Calculated properties

compound; symmetry; theory; remark; result
crystalline NbTaN2 gate on ZrO2; -; r²SCAN; a learned potential made the glass; "work function of the separated electrode 4.972 eV; unrelaxed work of separation 1.086 J m-2"
NiPSb; P2_13; HSE; -; computed band gap E_g 0.0 eV
Cu2Ga2Te3S; C2; strained cells' levels (r2SCAN, without spin-orbit coupling); -; hole deformation potential Ξ_h 2.1 eV
BaBiCuS3; Cmcm; HSE; -; median optical transition energy 5.597 eV
InSb4Te7; P-3m1; r2SCAN+rVV10; -; volume 32 Å³/atom
Cu6P2Sr; P4/mmm; r²SCAN; -; "real part ε_1 of the complex permittivity for 633 nm light -2.8; optical dielectric constant (imaginary part, 633 nm) 13"
GeSb4Sn5; I4/mmm; r2SCAN+rVV10; -; "mean Bader effective charge Q_B of Sn 0.36 e; mean Bader effective charge Q_B of Ge -0.35 e; mean Bader effective charge Q_B of Sb -0.36 e"
CaZn2WN4; Pmn21; r²SCAN; -; "mean Bader basin volume V_Bader of Ca 12.6 Å³; mean Bader basin volume V_Bader of Zn 11.2 Å³; mean Bader basin volume V_Bader of W 12.0 Å³; mean Bader basin volume V_Bader of N 15.2 Å³"